[r2SCAN meta-GGA] Sc3InS (space group Pnma), (201) surface: Ead (intact NH₃, r2SCAN) = -1.31 eV